Im-3m Mo(100) on Pmc21 AlInN2(010) [wurtzite (10-10)] by r2SCAN+rVV10 (remark: this method failed a lab check: work of separation) → work of separation 3.15 J/m²
cubic InAs(110) grown on tetragonal AlInAs2(100) [zincblende (110)] by r2SCAN+rVV10 → work of separation 1.64 J/m², shortest distance across 2.45 Å, interface dipole -0.19 eV
hexagonal PdTe(10-10) grown on rhombohedral RbTmS2(10-14) by r2SCAN+rVV10 (remark: this method failed a lab check: work of separation) → work of separation 0.35 J/m²
P-3m1 La2O2S(0001) on P63/mmc MoS2(0001) by r2SCAN+rVV10 → work of separation 0.413 J/m², shortest distance across 2.99 Å, interface dipole -0.310 eV
rhombohedral ScCl3(0001) grown on hexagonal ZnO(0001)B, fit 2 by r2SCAN+rVV10 → work of separation 0.414 J/m², shortest distance across 2.35 Å, interface dipole 0.0731 eV
orthorhombic FeP2(101) grown on cubic Ge(100) by r2SCAN+rVV10 → work of separation 2.15 J/m², shortest distance across 2.41 Å, interface dipole 0.0962 eV
orthorhombic ScAlN2(010) [wurtzite (10-10)] grown on rhombohedral B(01-12) by r2SCAN+rVV10 → work of separation 2.99 J/m², shortest distance across 1.50 Å, interface dipole -2.68 eV
Imma BaAg2(011) on P63mc BeO(10-10) by r2SCAN+rVV10 (remark: this method failed a lab check: work of separation) → work of separation 0.77 J/m²
P4/mmm TiAl(001) on I-42m Cu2ZnSiTe4(001) by r2SCAN+rVV10 (remark: this method failed a lab check: work of separation) → work of separation 3.19 J/m²
D03 Fe3Al(110) grown on cubic MgTe2(110) by r2SCAN+rVV10 (remark: this method failed a lab check: work of separation) → work of separation 2.02 J/m²
D03 Fe3Si(111) grown on tetragonal Ga2Te5(100) by r2SCAN+rVV10 (remark: this method failed a lab check: work of separation) → work of separation 2.45 J/m²
tetragonal Nb4N5(100) grown on orthorhombic Cu3Ge(001) by r2SCAN+rVV10 → work of separation 1.78 J/m², shortest distance across 1.96 Å, contact potential -1.37 eV
rhombohedral Ga2O3(0001) grown on cubic CdS(111)A by r2SCAN+rVV10 → work of separation 1.16 J/m², shortest distance across 2.29 Å
tetragonal ZnCN2(110) grown on tetragonal AlInP2(100) [zincblende (110)] by r2SCAN+rVV10 → work of separation 0.95 J/m², shortest distance across 1.85 Å, interface dipole 0.08 eV
PbFCl-type BaHCl(101) grown on tetragonal Ga2AsP(100) [zincblende (110)] by r2SCAN+rVV10 → work of separation 0.69 J/m², shortest distance across 1.69 Å, interface dipole -1.51 eV
P6/mmm LaGa2(10-11) on Pbam PbZrO3(100) by r2SCAN+rVV10 (remark: this method failed a lab check: work of separation) → work of separation 1.29 J/m²
bcc Na(100) grown on TiSi2(001) [Cmcm], fit 4 by r2SCAN+rVV10 → work of separation 0.864 J/m², shortest distance across 2.82 Å, contact potential -1.92 eV
cubic Ir(100) grown on cubic Ba2MgWO6(100) by r2SCAN+rVV10 (remark: this method failed a lab check: work of separation) → work of separation 1.54 J/m²
Pmmn RuB2(110) on Fm-3m TiN(100), fit 2 by r2SCAN+rVV10 → work of separation 1.85 J/m², shortest distance across 1.60 Å, contact potential 2.24 eV
orthorhombic Ca2Sn(100) grown on rhombohedral Al2O3(01-12) by r2SCAN+rVV10 → work of separation 1.20 J/m², shortest distance across 2.21 Å, interface dipole -0.630 eV
rhombohedral Bi2Se3(0001) grown on trigonal BaMg2Sb2(0001) by r2SCAN+rVV10 → work of separation 0.42 J/m², shortest distance across 2.84 Å, interface dipole 0.43 eV
rhombohedral NaHF2(01-12) grown on cubic Lu2O3(100) by r2SCAN+rVV10 → work of separation 1.35 J/m², shortest distance across 0.96 Å, interface dipole -0.27 eV
tetragonal TeO2(110) grown on trigonal Ag2BaS2(0001) by r2SCAN+rVV10 → work of separation 0.37 J/m², shortest distance across 2.47 Å, interface dipole -0.35 eV
Pb(111) on WO2(111) (tugarinovite structure) by r2SCAN+rVV10 → work of separation 0.79 J/m², work of adhesion (at most twice the metal's surface energy) 0.79 J/m², contact angle 47 degrees, spacing 2.20 Å
tetragonal Ca4Sb2O(001) grown on cubic Si(100), fit 2 by r2SCAN+rVV10 → work of separation 0.983 J/m², shortest distance across 2.67 Å, interface dipole -1.63 eV
P63/mmc V2AlC(0001) on F-43m GaAs(111)B by r2SCAN+rVV10 (remark: this method failed a lab check: work of separation) → work of separation 3.50 J/m²
half-Heusler YPtSb(110) grown on tetragonal CuGaSe2(110) by r2SCAN+rVV10 → work of separation 1.15 J/m², shortest distance across 2.40 Å, interface dipole -1.04 eV
monoclinic YNbO4(010) grown on tetragonal MgF2(100) by r2SCAN+rVV10 → work of separation 1.34 J/m², shortest distance across 2.10 Å, interface dipole -0.993 eV
BaO(001)/Ag(111) interface by r2SCAN+rVV10 (remark: this method failed a lab check: a work of adhesion's change between two substrates) → work of separation 0.65 J/m², work of adhesion (at most twice the metal's surface energy) 0.65 J/m², contact angle 119 degrees
orthorhombic SrCaSi(100) grown on tetragonal BaHI(001) by r2SCAN+rVV10 → work of separation 0.304 J/m², shortest distance across 3.39 Å, interface dipole -0.472 eV
tetragonal HgCdTe2(100) [zincblende (110)] grown on anti-Ruddlesden–Popper Ca4Bi2O(001), fit 2 by r2SCAN+rVV10 → work of separation 0.376 J/m², shortest distance across 3.03 Å, interface dipole 0.679 eV
Sr2TiO4(001)/Ag(001) interface by r2SCAN+rVV10 (remark: this method failed a lab check: a work of adhesion's change between two substrates) → work of separation 0.73 J/m², work of adhesion (at most twice the metal's surface energy) 0.73 J/m², contact angle 116 degrees